orthorhombic V2O3F (#63) by r2SCAN+U → effective density of states in the valence band at 300 K 5.4e+19 per cm³, spacing between the uppermost valence band and the next one of like spin 0.00 eV, energy separation between the spin-up and spin-down valence-band maxima 1.90 eV
NiB12H12 (C2/c) by r2SCAN+rVV10 → effective density of states in the valence band at 300 K 2.6e+20 per cm³, spacing between the uppermost valence band and the next one of like spin 0.00 eV, energy separation between the spin-up and spin-down valence-band maxima 0.26 eV